First-principles data

| Compound | Space group | Functional | Remark | Result |
|---|---|---|---|---|
| NiAl:Fe,Ga (4 Fe_Ni per 10 Ni sites, 5 Ga_Al per 10 Al sites) | - | r²SCAN | it fails the test of stability | volume change on forming from the elements -14.55 %; heat of formation -0.3461 eV/atom; energy above competing phases 0.0955 eV/atom |
| Ca3CuRhO6 | C2/c | r²SCAN | - | isochoric heat capacity (50 K) 28 J/(mol K); isochoric heat capacity (100 K) 94 J/(mol K); isochoric heat capacity (200 K) 182 J/(mol K); isochoric heat capacity (298 K) 222 J/(mol K); isochoric heat capacity (600 K) 258 J/(mol K); isochoric heat capacity (1000 K) 268 J/(mol K) |